Calculated properties

* HfTaSe2Te2 (P-3m1): rVV10 average DOS within approximately ±0.2 eV of the Fermi level 0.487 states/eV per atom, G_H 23.28 GPa, aggregate Young's modulus Y (VRH) 57.36 GPa, elastic tensor component C11 100.2 GPa, elastic tensor component C12 22.04 GPa, elastic tensor component C13 13.40 GPa
* BaY2F8 (C2/m), at 600 K: r²SCAN phonon frequency below which 50% of the heat is carried 64 cm⁻¹, phonon frequency below which 90% of the heat is carried 267 cm⁻¹